Calculated properties

Formula	Space group	Functional	High-frequency dielectric constant (HSE06)
rhombohedral BaMg2Mo3O12	R-3c, rhombohedral	HSE06, on the structure from r2SCAN+U	2.75